{"formula": "K₃Zn₂FeF₉", "sg": "C2/m, monoclinic", "xc": "HSE06", "sizes of the largest moments within atomic spheres (Fe) [μB]": 3.48}